Calculations on CsCl-type IrGa in Pm-3m with r2SCAN meta-GGA yield a volume of the conventional unit cell (2 atoms) of 27.72 Å³. Calculations on indium titanate in #62 with r2SCAN meta-GGA yield a cell volume (Z = 4) of 380.8 Å³. With r2SCAN meta-GGA, we obtain for Al2 La1 Zn9 in #141 a unit-cell volume (Z = 4) of 778.1 Å³. Calculations on Mn1 Se4 Sn4 Te1 in #87 with MACE-MPA-0 (machine-learned potential) yield a conventional cell volume (20 atoms) of 545.6 Å³. Calculations on Ag2 As6 Si1 Sn3 in #1 with PET-MAD-S 1.6 (machine-learned potential) yield a unit-cell volume of 317.0 Å³ and a number of formula units Z of 1. Calculations on Be1 Hg4 S1 Se4 in #160 with r2SCAN meta-GGA yield a unit cell volume (hexagonal axes, 30 atoms) of 787.6 Å³. With PET-MAD-S 1.6 (machine-learned potential), we obtain for InGa3As2P2 in Amm2 a unit-cell volume of 366.2 Å³, a number of formula units Z of 2 and a volume per atom of 22.89 Å³. With r²SCAN+rVV10, we obtain for Pt2GaBr7 in C2/m a volume of the conventional unit cell of 1223 Å³, a number of atoms in the cell of 40 and a volume per atom of 30.57 Å³. With r2SCAN meta-GGA, we obtain for rocksalt tin telluride in #225 a cell volume of 258.8 Å³ and a number of formula units Z of 4. Calculations on rocksalt rubidium chloride in #225 with GGA-PBEsol yield a volume of the unit cell (Z = 4) of 280.1 Å³. Calculations on Al5 Co4 Pt1 in #83 with GGA-PBEsol yield a volume of the conventional unit cell of 118.6 Å³ and a number of formula units Z of 1. Calculations on As4 Fe1 Mn5 in #23 with r2SCAN meta-GGA yield a volume of the conventional unit cell (Z = 2) of 404.8 Å³. Calculations on Gd1 In3 in #221 with r²SCAN+D3 yield a cell volume V of 97.24 Å³, a number of atoms in the cell of 4 and a volume per atom of 24.31 Å³. Calculations on Cs2GaF5 in P4/mmm with r²SCAN+rVV10 yield a volume of the unit cell (8 atoms) of 167.4 Å³. Calculations on Cu1 Rh2 Ti3 in #164 with r2SCAN meta-GGA yield a conventional cell volume of 87.97 Å³ and a number of atoms in the cell of 6. With GGA-PBEsol, we obtain for Mo1 Sc1 V4 in #216 a volume of the unit cell of 353.0 Å³ and a number of formula units Z of 4. With DFT-LDA, we obtain for eta-AuSn₄ in #68 a unit cell volume (Z = 4) of 481.7 Å³. With HSE06 hybrid DFT, we obtain for Ca3 La2 in #166 a unit-cell volume (hexagonal axes, Z = 3) of 627.2 Å³. With MACE-MPA-0 (machine-learned potential), we obtain for Co1 Cr1 Mn1 Si1 in #216 a volume of the unit cell (Z = 4) of 178.5 Å³ and a volume per atom of 11.15 Å³. With r2SCAN meta-GGA, we obtain for SrInSi in P63/mmc a unit cell volume (Z = 4) of 331.0 Å³ and a volume per atom of 27.58 Å³. Calculations on La2 P1 in #58 with GGA-PBEsol yield a volume of the conventional unit cell of 188.6 Å³, a number of formula units Z of 2 and a volume per atom of 31.44 Å³. Calculations on Al1 C1 Zr2 in #160 with r2SCAN meta-GGA yield a volume of the unit cell (hexagonal axes) of 208.7 Å³, a number of formula units Z of 3 and a volume per atom of 17.39 Å³. With GGA-PBEsol, we obtain for Mg1 Ti3 in #194 a unit-cell volume of 139.4 Å³ and a number of formula units Z of 2. With Stillinger-Weber (force field), we obtain for Hg2 S1 Se1 Te2 Zn2 in #25 a unit cell volume (8 atoms) of 217.4 Å³.